Computed values

Task: estimate the DFT (r2SCAN) result for RbRhIO6 (P312).
Answer: unit cell volume 148.1 Å³, number of formula units Z 1 and volume per atom 16.46 Å³

Q: What does PET-OMat-S (machine-learned potential) give for Ag2 Ge1 Se4 Zn1 (Fmm2, #42)?
A: The unit cell volume (32 atoms) is 823.9 Å³ and the volume per atom is 25.75 Å³.

Task: estimate the DFT-PBE result for CuPt-ordered In2PAs (R3m).
Answer: unit cell volume (hexagonal axes) 334.5 Å³, number of formula units Z 3 and volume per atom 27.87 Å³

Q: What does MACE-MPA-0 (machine-learned potential) give for Nb1 S4 Sc1 (C2/m, #12)?
A: The unit cell volume (Z = 4) is 592.8 Å³.

Q: What does r2SCAN+U give for chiolite-type Na5Cr3F14?
A: The unit cell volume (Z = 2) is 541.2 Å³ and the volume per atom is 12.30 Å³.

Q: What does DFT-PBE give for Hf1 Mn1 O6 Sr2 (P4/mmm, #123) (remark: not the ground state)?
A: The unit cell volume is 128.6 Å³ and the number of formula units Z is 1.

Task: estimate the DFT (r2SCAN) result for B3 Ta1 Zr1 (Cmcm, #63).
Answer: unit cell volume (20 atoms) 212.8 Å³

Task: estimate the DFT (r2SCAN) result for Co1 Mn1 (Pm-3m, #221).
Answer: unit cell volume (Z = 1) 22.94 Å³

Task: estimate the revPBE result for cobalt carbonate (R-3c, #167).
Answer: unit cell volume (hexagonal axes) 296.7 Å³ and number of formula units Z 6

Task: estimate the DFT-PBEsol result for Ni2 P1 Si1 Y1 (I4mm, #107).
Answer: unit cell volume (Z = 2) 140.3 Å³

Task: estimate the PET-MAD-S 1.6 (machine-learned potential) result for C1 Ga1 Y3 (Pm-3m, #221).
Answer: unit cell volume (5 atoms) 113.8 Å³ and volume per atom 22.76 Å³

Task: estimate the EAM (force field) result for Ag1 Pd4 (C2/m, #12).
Answer: unit cell volume (Z = 2) 151.1 Å³

Q: What does rev-vdW-DF2 give for Ge2 In1 Sc1 Te5 (P3m1, #156)?
A: The unit cell volume is 261.1 Å³, the number of formula units Z is 1 and the volume per atom is 29.01 Å³.

Q: What does SevenNet-0 (machine-learned potential) give for Mg1 P1 Sc1 Y2 (P4/mmm, #123)?
A: The unit cell volume (Z = 1) is 140.4 Å³ and the volume per atom is 28.08 Å³.

Q: What does DFT (r2SCAN) give for Cu2 Ge1 Mg1 Se4 (Pmn21, #31)?
A: The unit cell volume (16 atoms) is 362.2 Å³.

Q: What does PET-MAD-S 1.6 (machine-learned potential) give for Mg1 Y2 (R32, #155)?
A: The unit cell volume (hexagonal axes, Z = 6) is 541.2 Å³ and the volume per atom is 30.07 Å³.

Q: What does DFT (LDA) give for α-titanium (P63/mmc, #194)?
A: The unit cell volume (2 atoms) is 32.24 Å³ and the volume per atom is 16.12 Å³.

Q: What does MACE-MPA-0 (machine-learned potential) give for Y2NiTiO6 (P4/mmm) (remark: not the ground state)?
A: The unit cell volume is 115.6 Å³ and the number of formula units Z is 1.

Task: estimate the r2SCAN+rVV10 result for C8H12ClN3O3S (P21).
Answer: unit cell volume 529.8 Å³ and number of atoms in the cell 56

Q: What does r2SCAN+rVV10 give for Au1 In1 Te2 (I-42m, #121)?
A: The unit cell volume is 533.8 Å³ and the number of formula units Z is 4.

Task: estimate the DFT-PBEsol result for rhombohedral gallium fluoride.
Answer: unit cell volume (hexagonal axes, Z = 6) 281.2 Å³

Q: What does DFT (r2SCAN) give for half-Heusler TiPdSn (F-43m, #216)?
A: The unit cell volume is 235.4 Å³ and the number of formula units Z is 4.

Task: estimate the MACE-MPA-0 (machine-learned potential) result for Ge3 N8 Si2 Sn1 (Pm, #6).
Answer: unit cell volume (14 atoms) 176.2 Å³

Task: estimate the DFT-PBE result for Ag1 Cu1 Si1 (P63/mmc, #194).
Answer: unit cell volume (6 atoms) 91.13 Å³ and volume per atom 15.19 Å³

Task: estimate the PET-OMat-S (machine-learned potential) result for Ag2Pt3Zn (P4/mmm).
Answer: unit cell volume 95.40 Å³ and number of atoms in the cell 6

Task: estimate the PBE+SOC result for C1 Mo1 Si1 W1 (P3m1, #156).
Answer: unit cell volume 50.50 Å³ and number of formula units Z 1

Task: estimate the r2SCAN+rVV10 result for VRuNi (P-6m2).
Answer: unit cell volume (3 atoms) 36.92 Å³

Q: What does hybrid DFT (HSE06) give for Ba2 La1 O6 Ta1 (R-3, #148)?
A: The unit cell volume (hexagonal axes, Z = 3) is 483.1 Å³.

Task: estimate the SevenNet-l3i5+D3(BJ) (machine-learned potential) result for strontium hafnate (P4mm, #99) (remark: doubtful).
Answer: unit cell volume 69.89 Å³, number of formula units Z 1 and volume per atom 13.98 Å³

Task: estimate the DFT (r2SCAN) result for Co1 Ga2 (P4/mmm, #123).
Answer: unit cell volume 43.83 Å³, number of atoms in the cell 3 and volume per atom 14.61 Å³

Q: What does SevenNet-l3i5 (machine-learned potential) give for Ca4 N6 Nb1 Ta1 (C2, #5)?
A: The unit cell volume is 318.6 Å³, the number of atoms in the cell is 24 and the volume per atom is 13.28 Å³.

Task: estimate the PET-MAD-S 1.6 (machine-learned potential) result for Ag1 Cs1 F6 Pt1 (P312, #149).
Answer: unit cell volume 192.6 Å³ and number of formula units Z 1